r²SCAN+rVV10 predicts that BiRuO5 (P1) has a sizes of spin moments (with spin-orbit coupling, Ru) of 0.43 μB. r²SCAN+rVV10 gives Y6GeBi2Te3 (C2/m) a mean Bader basin volume (Y) of 17.1 Å³, a mean Bader basin volume (Ge) of 37.1 Å³, a mean Bader basin volume (Bi) of 42.7 Å³ and a mean Bader basin volume (Te) of 41.9 Å³. r²SCAN+rVV10 with HSE06 band edges predicts that P-3m1 HfS2(0001) on I41/amd ThSiO4(100) has a valence offset (film less substrate) of 1.16 eV and a conduction offset (film less substrate) of -3.80 eV. r²SCAN+rVV10 gives an Im-3m Fe(110)/P31c Si3N4(10-10) junction (remark: this method failed a lab check: work of separation) a work of separation of 2.98 J/m². r²SCAN, for the best-conducting or the mean polarisation predicts that Cu3Sn (P63/mmc) (remark: above a zero of ε1 at 1.64 eV that is too damped to count) has an energy of the lowest plasmon for the best-conducting or the mean polarisation of 14.66 eV. r²SCAN+rVV10 predicts that Ag2MgInSe4 (I-4) has an absorption of a small sphere in water (400 to 700 nm) of 4.6 μm²/μm³ and an absorption of a small sphere in water (700 to 1350 nm) of 13 μm²/μm³. r²SCAN0 gives LiFeZrSnO6 (R3) (remark: not the ground state) a largest spin moment on one atom of 4.310 μB. HSE06 hybrid DFT gives RbNa2Cu3P2 (R-3m) a calculated band gap of 1.3 eV. r2SCAN meta-GGA predicts that VMn4Ru (C2) has a nearest neighbours (Mn–Mn) of 2.37 Å, a nearest neighbours (V–Mn) of 2.65 Å and a nearest neighbours (Mn–Ru) of 2.71 Å. r²SCAN+rVV10 shifted to the HSE06 gap predicts that CaMgTe2 (Pmmn) has a refractive index at 589 nm (along a) of 2.81, a refractive index at 589 nm (along b) of 2.84 and a refractive index at 589 nm (along c) of 2.83. r²SCAN+rVV10 shifted to the HSE06 gap predicts that CsCeMnTe3 (Cmcm) has a refractive index at 589 nm (along a) of 2.49, a refractive index at 589 nm (along b) of 2.30 and a refractive index at 589 nm (along c) of 2.51. Boltzmann equation in PET-MAD, on a structure that the potential relaxed and DFT didn't predicts that MgSiN2 (Pna21) (temperature: 300) has a share of the lattice thermal conductivity that is tunnelling between modes at 300 K by the Boltzmann equation in a learned potential of 0.69 %, a share of the heat-carrying phonons' scattering that is by four-phonon collisions at 300 K by the Boltzmann equation in a learned potential of 2.0 %, a free path beyond which half of the heat is carried at 300 K by the Boltzmann equation in a learned potential of 181.8 nm, a lattice thermal conductivity along a at 300 K by the Boltzmann equation in a learned potential of 46.35 W/(m K), a lattice thermal conductivity along b at 300 K by the Boltzmann equation in a learned potential of 49.80 W/(m K) and a lattice thermal conductivity along c at 300 K by the Boltzmann equation in a learned potential of 49.33 W/(m K). HSE06 hybrid DFT gives RbKCuF6 (P312) a sizes of the largest moments within atomic spheres (Cu) of 0.53 μB and a sizes of the largest moments within atomic spheres (F) of 0.13 μB. r2SCAN meta-GGA gives LaAu9Bi2 (R-3m) a wavelength (dip in reflectance) of 520 nm and a reflectance (dip in reflectance) of 50 %. r2SCAN meta-GGA gives TiCoPtAl (Pmma) (+1.5% uniaxial strain along [010], other dimensions held) a mean distance to the nearest neighbour of 2.567 Å, a shortest distance from Pt to its first shell of neighbours of 2.586 Å and a longest distance from Pt to its first shell of neighbours of 2.873 Å. r2SCAN meta-GGA predicts that MoRe7Fe4 (R3m) has an energy of formation of 0.2 eV/atom. r2SCAN meta-GGA gives Ti5Bi (Cmmm) a log moment slope with log volume of 2.55 and a hydrostatic bulk modulus of 100 GPa. r2SCAN meta-GGA gives Ba2GaGe (P21/m) an energy of formation of -0.6 eV/atom. HSE06 hybrid DFT predicts that a neutral Ag vacancy (next to 9 Ag and 3 Cu) in Ag8Cu (P-31m) (27-atom cell, Cu-rich) (remark: doubtful: it includes the strain energy of another functional's geometry) has a defect formation energy of 0.7 eV. r²SCAN+rVV10 predicts that Pt2SnO6 (C2/m) has an energy above hull of 116 meV/atom, a cohesive energy of 4.63 eV/atom, a density of 9.29 g/cm³ and a formation energy with spin-orbit coupling of -0.998 eV/atom. r²SCAN+U gives Fr3CoF7 (Pbam) a sizes of spin moments (with spin-orbit coupling, Co) of 0.92 μB and a net spin moment (with spin-orbit coupling) of 1.00 μB per formula unit. DFT-LDA predicts that the (221) surface of HoCoNi2B2 (Cmmm) (no spin) has a surface energy of 2.4 J/m2. r2SCAN meta-GGA gives Li4P2O7 (P-1) (absolute temperature 600 K) a cubic forces at classical thermal displacements percent of harmonic of 20, a four phonon percent of heat carrying phonons scattering of 25 and a tunnelling percent of conductivity of 29. r2SCAN meta-GGA gives Cr6C2N (P-31m) an electrons per atom (filled shells, Cr 3d) of 4.9, a band centre from the Fermi level (filled shells, Cr 3d) of -2.40 eV, an electrons per atom (filled shells, C 2p) of 3.3, a band centre from the Fermi level (filled shells, C 2p) of -4.82 eV, an electrons per atom (filled shells, N 2p) of 4.1 and a band centre from the Fermi level (filled shells, N 2p) of -6.31 eV.